BiScIn2O6 (space group R3) | r2SCAN | rms displacement of O along c at 298 K 0.093 Å | u_rms,⊥c(O, 298 K) 0.082 Å
SrNi3(CO3)4 (space group #155) | r2SCAN+U | rms displacement of O along c at 298 K 0.115 Å | u_rms,⊥c(O, 298 K) 0.093 Å